When PuAl<sub>2</sub>Si<sub>2</sub> in Imma is calculated with r2SCAN, the E_above_hull is 0.0 meV atom⁻¹, the cohesive energy of the solid is 4.33 eV atom⁻¹, the total DOS at the Fermi energy is 0.37 per eV per atom, the unrenormalized Sommerfeld coefficient γ<sub>0</sub> is 4.35 mJ/(mol K²), the calculated density is 6.95 g/cc and the ΔE<sub>f</sub> with SOC is -0.372 eV atom⁻¹.
We ran r2SCAN on Ni<sub>4</sub>Se<sub>3</sub>S in Pmn2<sub>1</sub> and found that its E_above_hull is 54 meV atom⁻¹, its cohesive energy of the solid is 3.97 eV atom⁻¹, its total DOS at the Fermi energy is 0.68 per eV per atom, its unrenormalized Sommerfeld coefficient γ<sub>0</sub> is 12.80 mJ/(mol K²) and its calculated density is 6.38 g/cc.
We ran r2SCAN on FeCo<sub>7</sub> in Cmmm and found that its E_above_hull is 44 meV atom⁻¹, its cohesive energy of the solid is 4.73 eV atom⁻¹, its total DOS at the Fermi energy is 0.56 per eV per atom, its unrenormalized Sommerfeld coefficient γ<sub>0</sub> is 10.48 mJ/(mol K²) and its calculated density is 8.88 g/cc.
When V<sub>2</sub>Mo in Fmmm is calculated with PBEsol+DMFT, the electronic specific heat coefficient is 9.525 mJ/(mol K²).
When MnAl<sub>2</sub>Si in P6<sub>3</sub>/mmc is calculated with PBEsol+DMFT, the electronic specific heat coefficient is 5.264 mJ/(mol K²).
We ran r2SCAN on Hf2CuBi3 in P-4m2 and found that its E_above_hull is 104 meV atom⁻¹, its cohesive energy of the solid is 3.99 eV atom⁻¹, its total DOS at the Fermi energy is 0.61 per eV per atom, its unrenormalized Sommerfeld coefficient γ<sub>0</sub> is 8.64 mJ/(mol K²), its calculated density is 12.32 g/cc and its ΔE<sub>f</sub> with SOC is -0.063 eV atom⁻¹.
We ran r2SCAN on YPtGa<sub>5</sub> in P4/mmm and found that its E_above_hull is 25 meV atom⁻¹, its cohesive energy of the solid is 4.03 eV atom⁻¹, its total DOS at the Fermi energy is 0.34 per eV per atom, its unrenormalized Sommerfeld coefficient γ<sub>0</sub> is 5.60 mJ/(mol K²), its calculated density is 8.15 g/cc and its ΔE<sub>f</sub> with SOC is -0.593 eV atom⁻¹.
When La<sub>8</sub>ZnAl<sub>2</sub> in Immm is calculated with r2SCAN, the E_above_hull is 84 meV atom⁻¹, the cohesive energy of the solid is 3.82 eV atom⁻¹, the total DOS at the Fermi energy is 1.08 per eV per atom, the unrenormalized Sommerfeld coefficient γ<sub>0</sub> is 28.0 mJ/(mol K²) and the calculated density is 5.98 g/cc.